Calculated properties

Crystal, Space group, System, measured, Theory, Result
Mg3ZnO4, R-3m, -1.6% uniaxial strain along [1-100], -, GGA-PBEsol, lowest optical phonon at the zone centre (negative if imaginary) 121.2 cm⁻¹; mean lattice thermal conductivity at 300 K 12.00 W/(m K); lattice thermal conductivity across the c axis at 300 K 15.07 W/(m K); lattice thermal conductivity along the c axis at 300 K 5.854 W/(m K); mean lattice thermal conductivity at 300 K with a single isotope of each element 12.54 W/(m K)
Si3C, #44, -4.5% biaxial strain in the (001) plane, -, Tersoff (force field), lowest optical phonon at the zone centre (negative if imaginary) 160.6 cm⁻¹
ordered In0.2Al0.8P0.2As0.8, #160, -, -, SevenNet-l3i5 (machine-learned potential), lowest optical phonon at the zone centre (negative if imaginary) 40.61 cm⁻¹
Hg2Zn4TeSSe4, #5, -, -, Stillinger-Weber (force field), lowest optical phonon at the zone centre (negative if imaginary) 62.59 cm⁻¹
CrO2, #225, on the lattice of WO2, -, r²SCAN, lowest optical phonon at the zone centre (negative if imaginary) 235.1 cm⁻¹
NaAuBaSe2, #13, on the lattice of NaAuPbSe2, -, r²SCAN, lowest optical phonon at the zone centre (negative if imaginary) 38.82 cm⁻¹; mean electronic relative permittivity 5.410; long-wavelength refractive index (mean over directions) 2.326
NbSe, P63/mmc, -, -, r²SCAN, lowest optical phonon at the zone centre (negative if imaginary) 131.3 cm⁻¹
AgNb3O8, #15, -, -, r²SCAN, lowest optical phonon at the zone centre (negative if imaginary) 59.28 cm⁻¹
wurtzite BP, P63mc, +1.6% uniaxial strain along [0001], "unstrained BP (F-43m): thermal conductivity = 490 W/(m K); unstrained BP (cubic, F-43m): thermal conductivity = 500 W/(m K) (298 K); unstrained BP (zincblende, F-43m): thermal conductivity = 4.6 W/(cm K)", GGA-PBEsol, lowest optical phonon at the zone centre (negative if imaginary) 213.8 cm⁻¹; mean lattice thermal conductivity at 300 K 402.3 W/(m K); lattice thermal conductivity across the c axis at 300 K 437.4 W/(m K); lattice thermal conductivity along the c axis at 300 K 332.1 W/(m K); mean lattice thermal conductivity at 300 K with a single isotope of each element 441.1 W/(m K)
Ni2CuSn, #139, "+2% biaxial strain in the (001) plane, other dimensions held", -, PET-MAD-S 1.6 (machine-learned potential), lowest optical phonon at the zone centre (negative if imaginary) 129.1 cm⁻¹
Cu3TaS2Te2, Cmm2, at 6 GPa, -, r²SCAN, lowest optical phonon at the zone centre (negative if imaginary) 65.86 cm⁻¹; mean electronic relative permittivity 8.538; long-wavelength refractive index (mean over directions) 2.922
PdNiF6, #148, +2.25% shear strain between [0001] and [11-20], -, HSE, lowest optical phonon at the zone centre (negative if imaginary) 137.3 cm⁻¹